- tetragonal Zr3SiO8 [I-42m]: DFT (r2SCAN) distance to the next valence band 0.00 eV
- CsGaO2 [Pbca]: DFT (r2SCAN) distance to the next valence band 0.00 eV
- monoclinic C18H10Cl2N2O4 [P21/c]: r2SCAN+rVV10 distance to the next valence band 0.00 eV
- triclinic C14H15N5O [P-1]: r2SCAN+rVV10 distance to the next valence band 0.13 eV
- C17H14O2 [Cc]: r2SCAN+rVV10 distance to the next valence band 0.19 eV
- tetragonal Na4Mg3H10 [I4/mmm]: DFT (r2SCAN) distance to the next valence band 0.11 eV
- tetragonal lanthanum vanadate: DFT (r2SCAN) distance to the next valence band 0.00 eV
- Ba3MoO6 [R-3]: DFT (r2SCAN) distance to the next valence band 0.00 eV
- rhombohedral Cs2PbZr3O8 [R3m]: DFT (r2SCAN) distance to the next valence band 0.16 eV
- tetragonal KMgH2F [P4/mmm]: DFT (r2SCAN) distance to the next valence band 2.61 eV
- Cd2BeO3 [Cmc21]: DFT (r2SCAN) distance to the next valence band 0.00 eV
- orthorhombic NaBa3Nd3Si6O20 [Ama2]: DFT (r2SCAN) distance to the next valence band 0.00 eV
- tetragonal Ba2Ca2Bi2Se [I4/mmm]: r2SCAN+rVV10 distance to the next valence band 0.00 eV
- triclinic C8H8BrN3O2S [P-1]: r2SCAN+rVV10 distance to the next valence band 0.01 eV
- monoclinic Fr2SiS3 [C2/m]: r2SCAN+rVV10 distance to the next valence band 0.00 eV
- monoclinic PbCPH6Cl3 [Pm]: r2SCAN+rVV10 distance to the next valence band 1.47 eV